First-principles data

compound; space group; functional; remark; result
InGeSe; R-3m; r²SCAN+rVV10; -; "cell volume (hexagonal axes, Z = 6) 490.9 Å³; volume per atom 27.27 Å³"
BaCaSnBi; Pmmm; MS-B86bl; -; "cell volume V (4 atoms) 136.8 Å³; volume per atom 34.20 Å³"
HfAl2; Cmmm; SevenNet-l3i5 (machine-learned potential); -; "volume of the unit cell 213.7 Å³; number of formula units Z 4"
cubic potassium metaniobate; -; DFT-PBEsol; -; "unit cell volume (5 atoms) 63.27 Å³; volume per atom 12.65 Å³"
Sn4Se2STe; Cmmm; DFT-HSE06; -; "cell volume V 439.1 Å³; number of formula units Z 2"
Au2TiAl; Fm-3m; EAM (force field); -; conventional cell volume (16 atoms) 285.9 Å³
CaMg(CO3)2; R32; DFT-HSE06; -; "unit cell volume (hexagonal axes, Z = 3) 329.7 Å³; volume per atom 10.99 Å³"
Mn3Sn; Pm-3m; r²SCAN+rVV10; not the ground state; conventional cell volume (4 atoms) 65.22 Å³
RuBr2Cl6; P-1; optB86b-vdW; -; volume of the unit cell (Z = 1) 243.5 Å³
Rb2ZnTe3; C2/m; r²SCAN+rVV10; -; "volume of the conventional unit cell 913.7 Å³; number of atoms in the cell 24"
TlYTe2; R3m; DFT-PBEsol; -; "volume of the conventional unit cell (hexagonal axes) 399.3 Å³; number of formula units Z 3; volume per atom 33.28 Å³"
Bi3SbIn4O12; Pm; DFT-r2SCAN; -; "conventional cell volume 273.5 Å³; number of atoms in the cell 20"
LaAuSe2; Pnnm; DFT-PBEsol; -; volume of the conventional unit cell (Z = 2) 218.0 Å³
CaLa2Al; P4/mmm; DFT-r2SCAN; -; "unit cell volume (Z = 1) 140.5 Å³; volume per atom 35.12 Å³"
LaY7O12; C2/c; DFT-HSE06; -; "unit cell volume 1218 Å³; number of formula units Z 4"
CoNiGe4; R-3m; MACE-MPA-0 (machine-learned potential); -; "unit cell volume (hexagonal axes) 279.5 Å³; number of atoms in the cell 18"
hydridosilsesquioxane (H2Si2O3); I213; DFT-r2SCAN; -; "unit cell volume 623.8 Å³; number of atoms in the cell 28"
Ni14O13F2; P-3m1; r²SCAN+U+rVV10; -; unit cell volume (29 atoms) 269.1 Å³
Ce3Co2Zn2; C2/m; DFT-PBEsol; -; unit cell volume (14 atoms) 271.2 Å³
Sr2GaAsN4; P4mm; DFT-PBEsol; -; "unit cell volume 112.5 Å³; number of atoms in the cell 8; volume per atom 14.06 Å³"
MnFeGe; P63/mmc; CHGNet 0.3.0 (machine-learned potential); -; "unit cell volume 74.65 Å³; number of formula units Z 2"
ScPuO3; Pnma; r²SCAN+U; -; "conventional cell volume 258.6 Å³; number of atoms in the cell 20"
GeIrS; P21/c; r²SCAN+rVV10; -; unit cell volume (Z = 4) 197.3 Å³
BiCuNiO4; Imma; r²SCAN+U; -; "volume of the conventional unit cell 344.1 Å³; number of atoms in the cell 28"